DFT results

When POBr$_3$ (phosphorus oxybromide) (No. 62) is calculated with r2SCAN+rVV10 shifted to the HSE06 gap, the n$_∞$ is 1.84, the ε$_∞$ is 3.39, the refractive index at a wavelength of 589 nm is 1.88, the long-wavelength Δn is 0.112, the 589 nm birefringence is 0.127 and the Abbe number V$_d$ is 30.